First-principles data

rhombohedral double perovskite Ba2BiTaO6 was studied in HSE, where its unit cell volume (hexagonal axes) equals 470.6 Å³, its number of formula units Z equals 3 and its volume per atom equals 15.69 Å³.
PdTe5 (P2/m) was studied in r²SCAN+rVV10, where its unit cell volume equals 171.3 Å³ and its number of formula units Z equals 1.
Within MACE-MPA-0+D3(BJ) (machine-learned potential), SrPbTi2O6 (#99) is found to have a unit cell volume (Z = 1) of 123.5 Å³ and a volume per atom of 12.35 Å³.
Within r²SCAN+rVV10, LaAlGeTe (#164) is found to have a unit cell volume of 233.0 Å³ and a number of atoms in the cell of 8.